We ran PET-OMat-S (machine-learned potential) on ScZrIn (P6_3/mmc, #194) and found that its formation energy from the elements is -0.3 eV/atom.